DFT results

- SnMoNb14 (P4/mmm): r2SCAN plasma frequency 5.10 eV, rms Fermi velocity 3.92 ×10⁵ m/s, resistivity times mean free path 8.07 ×10⁻¹⁶ Ω m², lowest plasma frequency 5.05 eV, highest plasma frequency 5.19 eV, resistivity times mean free path along best axis 7.54 ×10⁻¹⁶ Ω m²
- In2PtRh3Y2 (P3m1): r2SCAN plasma frequency 3.74 eV, rms Fermi velocity 4.49 ×10⁵ m/s, resistivity times mean free path 17.2 ×10⁻¹⁶ Ω m², lowest plasma frequency 3.06 eV, highest plasma frequency 4.04 eV, resistivity times mean free path along best axis 15.7 ×10⁻¹⁶ Ω m²
- AgCuY (P2_1/c): r2SCAN plasma frequency 3.06 eV, rms Fermi velocity 3.17 ×10⁵ m/s, resistivity times mean free path 18.6 ×10⁻¹⁶ Ω m², lowest plasma frequency 2.89 eV, highest plasma frequency 3.18 eV, resistivity times mean free path along best axis 16.7 ×10⁻¹⁶ Ω m²
- ZnRuCoMn (F-43m): r2SCAN plasma frequency 2.39 eV, rms Fermi velocity 1.76 ×10⁵ m/s, resistivity times mean free path 17.1 ×10⁻¹⁶ Ω m²
- Pt2IrRh (Pmm2): r2SCAN plasma frequency 6.59 eV, rms Fermi velocity 4.39 ×10⁵ m/s, resistivity times mean free path 5.38 ×10⁻¹⁶ Ω m², lowest plasma frequency 5.90 eV, highest plasma frequency 6.96 eV, resistivity times mean free path along best axis 4.76 ×10⁻¹⁶ Ω m²
- Zn2Cu2Mg (R-3m): r2SCAN plasma frequency 8.47 eV, rms Fermi velocity 13.3 ×10⁵ m/s, resistivity times mean free path 9.23 ×10⁻¹⁶ Ω m², lowest plasma frequency 7.33 eV, highest plasma frequency 8.99 eV, resistivity times mean free path along best axis 8.28 ×10⁻¹⁶ Ω m²
- Ga4Sc2La3 (C2/m): r2SCAN plasma frequency 2.07 eV, rms Fermi velocity 2.50 ×10⁵ m/s, resistivity times mean free path 31.2 ×10⁻¹⁶ Ω m², lowest plasma frequency 1.63 eV, highest plasma frequency 2.66 eV, resistivity times mean free path along best axis 21.3 ×10⁻¹⁶ Ω m²
- Al3AgY (I4mm): r2SCAN plasma frequency 3.94 eV, rms Fermi velocity 7.77 ×10⁵ m/s, resistivity times mean free path 26.2 ×10⁻¹⁶ Ω m², lowest plasma frequency 2.47 eV, highest plasma frequency 4.50 eV, resistivity times mean free path along best axis 20.5 ×10⁻¹⁶ Ω m²
- Al5Ru6As (Immm): r2SCAN plasma frequency 5.69 eV, rms Fermi velocity 5.13 ×10⁵ m/s, resistivity times mean free path 9.13 ×10⁻¹⁶ Ω m², lowest plasma frequency 4.91 eV, highest plasma frequency 6.08 eV, resistivity times mean free path along best axis 8.08 ×10⁻¹⁶ Ω m²
- SnZrTe (I4/mmm): r2SCAN plasma frequency 3.64 eV, rms Fermi velocity 4.55 ×10⁵ m/s, resistivity times mean free path 22.1 ×10⁻¹⁶ Ω m², lowest plasma frequency 1.60 eV, highest plasma frequency 4.32 eV, resistivity times mean free path along best axis 17.4 ×10⁻¹⁶ Ω m²
- LaPdGe3 (I4mm): r2SCAN plasma frequency 4.86 eV, rms Fermi velocity 8.93 ×10⁵ m/s, resistivity times mean free path 19.2 ×10⁻¹⁶ Ω m², lowest plasma frequency 2.93 eV, highest plasma frequency 5.58 eV, resistivity times mean free path along best axis 15.0 ×10⁻¹⁶ Ω m²
- Sn3Th5 (P6_3/mcm): r2SCAN plasma frequency 2.76 eV, rms Fermi velocity 3.91 ×10⁵ m/s, resistivity times mean free path 27.6 ×10⁻¹⁶ Ω m², lowest plasma frequency 2.35 eV, highest plasma frequency 3.43 eV, resistivity times mean free path along best axis 19.7 ×10⁻¹⁶ Ω m²